Calculated properties

r2SCAN run on HfZrNi₆ (space group #187) finished: unit-cell volume = 101.3 Å³, number of formula units Z = 1
PBEsol run on CoPtCu₂ (space group #47) finished: unit-cell volume (4 atoms) = 48.90 Å³
MACE-MPA-0 (machine-learned potential) run on FeNi4In5 (space group P4/mmm) finished: unit-cell volume (10 atoms) = 157.7 Å³
r2SCAN run on NaSnH (space group #11) finished: unit-cell volume = 129.2 Å³, number of atoms in the cell = 6
SevenNet-l3i5+D3(BJ) (machine-learned potential) run on ZnHg4S2Se3 (space group F222) finished: unit-cell volume = 1062 Å³, number of atoms in the cell = 40
HSE06 run on ZnGa2SiN4 (space group I-42m) finished: unit-cell volume (Z = 2) = 172.6 Å³, volume per atom = 10.79 Å³
r2SCAN run on Ta₈W₇As₄ (space group #139) finished: unit-cell volume = 647.9 Å³, number of formula units Z = 2, volume per atom = 17.05 Å³
r2SCAN+rVV10 run on K2In2Te3 (space group C2/m) finished: unit-cell volume = 1043 Å³, number of atoms in the cell = 28